Cu4CoGe2S7 (space group C2, #5), T = 300 K; DFT (r2SCAN); frequency ω at which the normalized cumulative κ_L reaches 50%: 38 cm⁻¹; frequency ω at which the normalized cumulative κ_L reaches 90%: 63 cm⁻¹
sodium lanthanum cerium sulfide Na4La3CeS8 (space group R-3m, #166), T = 600 K; r²SCAN+rVV10; frequency ω at which the normalized cumulative κ_L reaches 50%: 57 cm⁻¹; frequency ω at which the normalized cumulative κ_L reaches 90%: 106 cm⁻¹
zinc manganese sulfide Zn3MnS4 (space group P3m1, #156), T = 300 K; DFT (r2SCAN); frequency ω at which the normalized cumulative κ_L reaches 50%: 50 cm⁻¹; frequency ω at which the normalized cumulative κ_L reaches 90%: 99 cm⁻¹
Cd2SnSiAs4 (space group I-4, #82), T = 300 K; r²SCAN+rVV10; frequency ω at which the normalized cumulative κ_L reaches 50%: 28 cm⁻¹; frequency ω at which the normalized cumulative κ_L reaches 90%: 76 cm⁻¹